[r2SCAN+rVV10] monoclinic TcSbO2F8 (010) (#14), outermost layer O (out of SbOF2), subsurface F, Tc, half a layer of O2F2, 2 F, 2 F, SbF2 (out of SbOF2) and SbOF2: empty surface states below conduction bottom = 0.65 eV, tensile surface stress averaged over directions = 0.0 N/m
[r2SCAN+rVV10] triclinic Tl2HgZn2I6 (#2): mean Bader basin volume (Tl) = 32.3 Å³, mean Bader basin volume (Hg) = 38.8 Å³, mean Bader basin volume (Zn) = 15.0 Å³, mean Bader basin volume (I) = 46.4 Å³
[r2SCAN + SOC] Ba3Sc4O9 (R-3), holes: highest power factor over relaxation time (300 K) = 12 ×10¹⁰ W/(m K² s), highest power factor over relaxation time (600 K) = 26 ×10¹⁰ W/(m K² s), highest power factor over relaxation time (900 K) = 33 ×10¹⁰ W/(m K² s)
[r2SCAN+rVV10] monoclinic Rb3MnS3 (#14): field gradient Vzz (Mn) = -1.14 ×10²¹ V/m², field gradient's asymmetry (Mn) = 0.21, quadrupole coupling size (Mn) = 9.09 MHz, highest NQR line (Mn) = 2.70 MHz
[r2SCAN meta-GGA] GdH3 (P-3c1): elastic constant (C11) = 185 GPa, elastic constant (C12) = 51.4 GPa, elastic constant (C13) = 17.0 GPa, elastic constant (C33) = 169 GPa, elastic constant (C44) = 36.9 GPa, elastic constant (C14) = -1.0 GPa
[r2SCAN meta-GGA] monoclinic FrCaAsO4 (#11): energy above hull = 0.0 meV/atom, density = 4.97 g/cm³, formation energy with spin-orbit coupling = -2.225 eV/atom
[r2SCAN with HSE06 band edges] tetragonal SrTiN2 (#129), C_N center, on the 2a site, fractional coordinates 0.75, 0.25, 0: unpaired electrons (charge +3) = 0.00, unpaired electrons (charge 0) = 1, unpaired electrons (charge -1) = 0.00
[r2SCAN+U] monoclinic CrP3O9 (#15): mean electron effective mass = 37.00 m_e